Computed values

crystal; space group; functional; result
NiSi; Pmmn; PET-OMat-S (machine-learned potential); "unit cell volume 46.26 Å³; number of formula units Z 2"
AsI2InPb; P-6m2; optB88-vdW; "unit cell volume 216.5 Å³; number of atoms in the cell 5; volume per atom 43.30 Å³"
Mg3SbAs; C2/m; PBE+D3(BJ); "unit cell volume (Z = 4) 471.9 Å³; volume per atom 23.60 Å³"
AsAu3BiNa2Rb; R3m; LDA; unit cell volume (hexagonal axes, Z = 3) 579.1 Å³
H6K2Si; Fm-3m; PBE; unit cell volume (36 atoms) 485.6 Å³
CoFeNi; I4mm; PBEsol; "unit cell volume 64.02 Å³; number of formula units Z 2; volume per atom 10.67 Å³"
beta-InSe; P63/mmc; LDA; unit cell volume (Z = 4) 224.9 Å³
Hg4Se3Te; P-43m; PBE+D4; unit cell volume (8 atoms) 249.6 Å³